Simulation summary

| Compound | Space group | measured | Functional | Strongest Raman line [cm-1] | Strongest Raman line percent of area | Strongest Raman line efficiency [×10⁻⁹ per cm per sr] | Total Raman efficiency [×10⁻⁹ per cm per sr] | Mean electronic permittivity |
|---|---|---|---|---|---|---|---|---|
| AlV$_3$O$_9$ | C2/c, monoclinic | - | DFT-r2SCAN | 1018 | 45 | 630 | 1400 | 3.71 |
| Mg3In2Se6 | R3 | - | r2SCAN+rVV10 and r2SCAN | 117 | 50 | 1900 | 3900 | 5.33 |
| Zn$_2$BeO$_3$ | Imm2, orthorhombic | - | DFT-r2SCAN | 608 | 46 | 46 | 100 | 3.77 |
| Nb$_3$Sb(PO$_4$)$_6$ | R3, rhombohedral | - | DFT-r2SCAN | 1234 | 47 | 1500 | 3200 | 3.53 |
| La$_2$AgAlS$_5$ | Cmc2$_1$, orthorhombic | - | DFT-r2SCAN | 270 | 15 | 320 | 2100 | 6.97 |
| MgZn$_3$Se$_4$ | I-42m, tetragonal | - | DFT-r2SCAN | 98 | 41 | 35 | 85 | 5.76 |
| BiS2 | C2/m | - | r2SCAN+rVV10 and r2SCAN | 278 | 25 | 11000 | 46000 | 11.93 |
| Ga$_2$Te$_5$ | Cc, monoclinic | - | r2SCAN+rVV10 and r2SCAN | 116 | 26 | 44000 | 170000 | 13.03 |
| LaY$_2$ScSe$_6$ | R3, rhombohedral | - | r2SCAN+rVV10 and r2SCAN | 79 | 25 | 750 | 3000 | 6.79 |
| NaSnP | P6$_3$mc, hexagonal | - | r2SCAN+rVV10 and r2SCAN | 313 | 52 | 1300 | 2500 | 9.00 |
| ZnInGaO$_4$ | R3m, rhombohedral | ZnInGaO4 (phase not stated): electronic permittivity 3.6 | DFT-r2SCAN | 595 | 46 | 40 | 86 | 4.08 |
| As$_2$TeSe$_2$ | R3m, rhombohedral | - | r2SCAN+rVV10 and r2SCAN | 147 | 61 | 1.2e+06 | 2e+06 | 31.42 |